First-principles data

## NaLi3Zn2Cl8 (space group R-3m)
a symmetry test for piezoelectricity results
maximum energy harvesting figure of merit e31,f²/ε: 0.0 GPa
hydrostatic piezoelectric charge coefficient: 0.0 pC/N
max. piezoelectric shear coefficient d_shear: 0.0 pC/N
maximum thickness-shear electromechanical coupling coefficient k²: 0.0 %

## CoSi2-contacted silicon with a type-B interface and 1/3 P occupancy of plane 2 at a doping level of 3×10²⁰/cm³
VASP (PBE) results
n-type Schottky barrier height: 0.0912 eV
Fermi level depth in the slab's bands: 0.00 eV
log10 of the p-type specific contact resistance: -8.55 Ω cm²

## GeKPd (space group C2/m), (001)-oriented surface
r²SCAN+rVV10 results
E_vac − E_F: 1.74 eV

## Ge2S5Sc2 (space group P-3m1), ultrathin sheet, 2 layers
DFT-LDA results
energy of cleavage: 0.22 J m-2

## AuF6Rb (space group R-3)
r²SCAN results
high-frequency dielectric constant ε_∞ (r2SCAN): 2.45

## γ-MoC (space group P-6m2), at 10 GPa
PET-OMAD-S (machine-learned potential) results
remark: without LO-TO splitting
highest-frequency Γ mode without LO–TO splitting: 619 cm-1

## C2HfSi (space group P3m1)
MACE-MPA-0 (machine-learned potential) results
remark: doubtful: it relaxed to a cell whose proportions differ from the given one's by over 8%
c44: 50.73 GPa
Poisson's ratio (Voigt–Reuss–Hill average): 0.356
speed of sound (longitudinal, polycrystalline): 5.595 km/s
isotropic aggregate V_S: 2.644 km/s
Debye temperature Θ_D from the average sound velocity: 376.4 K

## LiGaO2 (space group P4/mmm)
GGA-PBE results
G: 112 GPa
elastic modulus: 272 GPa

## MgB2C4 (space group Cmcm)
r²SCAN results
ρ_calc: 3.27 g/cc
E_hull (compound itself excluded from the hull): 496 meV/atom
cohesive energy per atom: 6.03 eV atom⁻¹

## AlIn2N4Sc (space group Cmmm)
rSCAN results
volume per atom: 11.3 Å^3/atom

## AlGaIn2Sb4 (space group P-42m)
DFT-LDA results
heat of formation: -0.11 eV atom⁻¹

## rock salt strontium sulphide (space group Fm-3m), +0.75% biaxial strain in the (001) plane
GGA-PBEsol results
Poisson's ratio (Voigt–Reuss–Hill average): 0.226
speed of sound (longitudinal, polycrystalline): 5.084 km/s
isotropic aggregate V_S: 3.024 km/s
Debye temperature Θ_D from the average sound velocity: 332.6 K

## CaLa2S4 (space group I-42d)
at 0 K, r²SCAN results
largest clamped electro-optic coefficient: 0.84 pm/V
highest ratio of constant-strain n³r to relative permittivity along the field: 0.70 pm/V
maximum clamped electro-optic figure of merit n³r: 14.3 pm/V

## AlAs4BGa2 (space group P3m1), -4.5% uniaxial strain along [1-100]
GGA-PBEsol results
wavenumber of the lowest-lying optical phonon at the Brillouin zone centre (negative if imaginary): 46.58 cm-1

## KAg3Cl4 (space group Pm-3m)
r²SCAN results
remark: doubtful: it includes the strain energy of another functional's geometry
heat of formation: -0.95 eV atom⁻¹

## Ba5Si3 (space group I4/mcm)
GGA-PBE results
ρ_calc: 4.28 g/cc
E_hull (compound itself excluded from the hull): 13 meV/atom
cohesive energy per atom: 3.24 eV atom⁻¹
DOS at the Fermi level: 0.47 per eV per atom